Simulation summary

Q: What does MACE-MPA-0 (machine-learned potential) give for Zr5Ni4Al (P4/m) (+1.6% uniaxial strain along [110])?
A: The average volume per atom is 17.3 Å³ per atom.

Q: What does r2SCAN meta-GGA give for the (210) surface of Ta2NbB2 (P4/mbm)?
A: The surface energy γ is 3.45 J/m2.

Q: What does r2SCAN meta-GGA give for Y2Pt5Ga4 (Fmmm)?
A: The imaginary part of the interband dielectric function at 0.5 eV is 67, the imaginary part of the interband dielectric function at 0.75 eV is 53, the imaginary part of the interband dielectric function at 1 eV is 33, the imaginary part of the interband dielectric function at 1.25 eV is 21, the imaginary part of the interband dielectric function at 1.5 eV is 16 and the imaginary part of the interband dielectric function at 2 eV is 12.

Q: What does r2SCAN shifted to the HSE06 gap give for RhSbO4 (I41md)?
A: The calculated blueshift of the absorption onset from the bandgap is 0.65 eV, the E_onset (direct absorption, α = 10/μm) is 3.10 eV, the absorption coefficient at 589 nm from direct transitions is 0.00 per μm and the theoretical maximum power conversion efficiency of a 0.5 μm thick solar cell from direct absorption is 7.7 %.

Task: estimate the r2SCAN+rVV10 result for Ca4As2Te (Fd-3m).
Answer: average volume per atom 34.7 Å³ per atom

Task: estimate the HSE06 hybrid DFT result for a vacant Si site paired with As on the Si site in α-quartz silicon(IV) oxide (P3221) (remark: As_Si–v_Si(+1) may not be converged; shallow levels aren't counted).
Answer: maximum stable defect charge q 1 e

Q: What does GGA-PBEsol give for Hf2N2Se (Immm)?
A: The average volume per atom is 17.2 Å³ per atom.

Q: What does r2SCAN meta-GGA give for La4Y2O9 (C2/m)?
A: The average volume per atom is 15.9 Å³ per atom.

Task: estimate the r2SCAN meta-GGA result for Ba4Bi2O (I4mm).
Answer: formation energy from the elements -1.71 eV per atom

Q: What does PET-OMat-S (machine-learned potential) give for NbIrCoAl (P42/mmc) (remark: without LO-TO splitting)?
A: The highest Γ-point phonon frequency is 329 cm⁻¹.

Task: estimate the HSE06 hybrid DFT result for a (100)-oriented Ba2TaMoO6 surface (Fm-3m) (Ba2O2 termination above TaMoO4, from the bulk band edges).
Answer: surface electron affinity (EA) 0.36 eV

Q: What does HSE06+SOC give for holes in the valence band of sylvite (muriate of potash)?
A: The maximum PF/τ at room temperature is 13 ×10¹⁰ W/(m K² s), the maximum PF/τ at 600 K is 32 ×10¹⁰ W/(m K² s) and the maximum PF/τ at 900 K is 40 ×10¹⁰ W/(m K² s).

Q: What does r2SCAN meta-GGA give for Ac2Pt3GaSi4 (P-4m2)?
A: The ε1 at 633 nm is 0.49 and the Im(ε) at 633 nm is 16.

Task: estimate the r2SCAN+rVV10 result for RaAuAmSe3 (Cmcm).
Answer: radium electric field gradient (Vzz) 3.37 ×10²¹ V/m²

Task: estimate the r2SCAN meta-GGA result for La2YAg3 (P4/mmm).
Answer: compression modulus 60 GPa

Q: What does HSE06+SOC give for the GaAs/Si0.0625Ge0.8125Sn0.125 interface (substrate: Ge(110))?
A: The ΔEv (GaAs relative to Si0.0625Ge0.8125Sn0.125) is -0.781 eV, the calculated Eg(GaAs) is 1.306 eV and the calculated Eg(Si0.0625Ge0.8125Sn0.125) is 0.390 eV.